Simulation summary

- AgRuO3 (space group #167): r²SCAN magnetic moment 0.0 μB per atom
- Li2UPuBr8 (space group #10): r2SCAN+U effective density of valence states at 300 K 1.1e+21 per cm³, distance to the next valence band of its spin 0.00 eV, distance to the valence top of the other spin 2.04 eV
- Ti2AlSi2 (space group #127): r²SCAN magnetic moment 0.2 μB per atom
- Hf2Zr5MoC4N4 (space group #8), pair in the far arrangement: SG4 (remark: doubtful: it includes the strain energy of another functional's geometry) interaction energy of the pair (negative for attraction) 0.510 eV
- CoCu4Al7 (space group #35): PBEsol density of states within about 0.4 eV of the Fermi level 0.411 states/eV per atom
- Cs2PbCl2At2 (space group #139), -2% uniaxial strain parallel to [110]: PBEsol lowest optical phonon at the zone centre (negative if imaginary) 19.17 cm⁻¹, mean electronic relative permittivity 4.164, long-wavelength refractive index (mean over directions) 2.041
- La2Si2O7 (space group #1), C(O), site 1a: 0.56 0.63 0.11: HSE06 transition level above valence band (+4/+2) 1.25 eV, transition level below conduction band (+4/+2) 4.91 eV, transition level above valence band (+2/+1) 2.78 eV, transition level below conduction band (+2/+1) 3.38 eV, transition level above valence band (-1/-2) 3.82 eV, transition level below conduction band (-1/-2) 2.34 eV
- amorphous Ge–P–Te–Se (20 at.% Ge, 10 at.% P, 18 at.% Te and 52 at.% Se): r2SCAN+rVV10 (remark: a learned potential made the glass) harmonic heat capacity (100 K) 0.207 J/(g K), harmonic heat capacity (150 K) 0.247 J/(g K), harmonic heat capacity (200 K) 0.268 J/(g K), harmonic heat capacity (250 K) 0.280 J/(g K), harmonic heat capacity (300 K) 0.287 J/(g K), harmonic heat capacity (400 K) 0.295 J/(g K)
- MgRhSi2 (space group #63), V(Si)⁰, 32-site supercell: r2SCAN+SOC density of states within about 0.4 eV of the Fermi level 0.273 states/eV per atom
- zircon-type ZrSiO4: rev-vdW-DF2 isotropic shear modulus 101 GPa, isotropic Young's modulus 262 GPa, isotropic Poisson's ratio 0.297, elastic constant C11 400 GPa, elastic constant C12 64.1 GPa, elastic constant C13 145 GPa; vs measured: shear modulus = 109 GPa (zircon, single crystal, 298 K, isotropic average, nonmetamict), Young's modulus = 230 GPa (zircon, 298 K, approximate), Poisson's ratio = 0.25 (zircon, 298 K), C11 = 423.7 GPa (zircon, single crystal), C12 = 70.3 GPa (zircon), C13 = 150.2 GPa (zircon)
- InAl2PAs2 (space group #119), at a pressure of 1 GPa: r²SCAN (remark: without LO-TO splitting) highest zone-center phonon 411 cm⁻¹
- Ca4BiSbO (space group #107), p-type carriers: r2SCAN + spin-orbit coupling (remark: The undoped crystal's own electrons and holes change the coefficient by 10 μV/K or more up to 10¹⁸ per cm³ at 900 K, and the second set's often at heavier doping and lower temperature too. Those values hang on the gap, and on giving electrons and holes the same relaxation time. r2SCAN usually makes a gap too narrow. HSE06 gives these bands a gap of 1.09 eV) Seebeck coefficient at 900 K (doping 1e+18 per cm³) 518 μV/K, Seebeck coefficient at 900 K (doping 1e+19 per cm³) 365 μV/K, Seebeck coefficient at 900 K (doping 1e+20 per cm³) 186 μV/K, Seebeck coefficient at 900 K (doping 1e+21 per cm³) 58 μV/K
- MnPdAs6 (space group #12): r²SCAN field gradient Vzz (Mn) 1.18 ×10²¹ V/m², field gradient's asymmetry (Mn) 0.40, quadrupole coupling size (Mn) 9.38 MHz, highest NQR line (Mn) 2.73 MHz
- CdZnGe2P4 (space group I-4): r²SCAN volume 21 Å³ per atom
- YPd (space group #63), -2.4% uniaxial strain parallel to [010]: MACE-MPA-0 (machine-learned potential) energy relative to the unstrained cell 3.122 meV/atom, uniaxial stress, positive in tension -1.817 GPa
- LuTa7O19 (space group P-6c2): r2SCAN+rVV10 magnetic moment 0.0 μB per atom